First-principles data

crystal & symmetry & functional & magnetic moment [μB/atom] \\
\hline
RbAmPo2 & R-3m, no. 166 & r2SCAN+rVV10 & 0.00 \\
Ga2TaSe5 & Pc & r2SCAN+rVV10 & 0.00 \\